Calculated properties

Formula & Symmetry & Functional & Result \\
\hline
lithium tetrathiophosphate (Li$_{3}$PS$_{4}$) & I$\bar{4}$2m & TM & conventional cell volume 303.1 Å³; number of formula units Z 2 \\
WC-type molybdenum monophosphide & - & DFT (r2SCAN) & conventional cell volume (2 atoms) 28.84 Å³; volume per atom 14.42 Å³ \\
lithium fluoride (LiF) & P6$_{3}$/mmc & PET-OMat-S+D3(BJ) (machine-learned potential) & conventional cell volume 37.42 Å³; number of atoms in the cell 4 \\
niobium(IV) sulfide (NbS$_{2}$) & P$\bar{3}$m1 & DFT (LDA) & conventional cell volume (Z = 1) 52.85 Å³ \\
In$_{2}$GaSb$_{3}$ & Imm2 & PET-OMat-S (machine-learned potential) & conventional cell volume (Z = 2) 411.1 Å³ \\
Hf3PdSb7 & Pnma & DFT (r2SCAN) & conventional cell volume 1020 Å³; number of atoms in the cell 44 \\
Hf$_{2}$Ta$_{5}$N$_{7}$ & C2/m & DFT-PBE & conventional cell volume (Z = 2) 309.1 Å³ \\
AgCuAl$_{2}$ & P$\bar{6}$m2 & DFT (r2SCAN) & conventional cell volume 59.45 Å³; number of atoms in the cell 4 \\
Li$_{3}$NpPu$_{2}$Se$_{6}$ & C2/m & DFT (r2SCAN) & conventional cell volume (Z = 2) 589.4 Å³ \\
thallium thiogallate (TlGaS$_{2}$) & P$\bar{6}$m2 & PET-OMat-S+D3(BJ) (machine-learned potential) & conventional cell volume 195.8 Å³; number of atoms in the cell 8 \\
ZrHfS$_{3}$Te & P3m1 & rVV10 & conventional cell volume 151.3 Å³; number of formula units Z 1; volume per atom 25.21 Å³ \\
Cs$_{2}$Na$_{2}$HfS$_{4}$ & C222 & DFT (r2SCAN) & conventional cell volume 611.0 Å³; number of atoms in the cell 18 \\
LaYMnRh$_{2}$ & Pmmn & DFT-PBEsol & conventional cell volume (10 atoms) 201.7 Å³ \\
W$_{3}$In & Pm$\bar{3}$n & HSE12s & conventional cell volume 131.7 Å³; number of atoms in the cell 8 \\
La$_{3}$Y$_{5}$O$_{12}$ & P1 & DFT (r2SCAN) & conventional cell volume (Z = 2) 648.0 Å³ \\
1T-titanium(IV) telluride & - & DFT (r2SCAN) & conventional cell volume 86.43 Å³; number of atoms in the cell 3 \\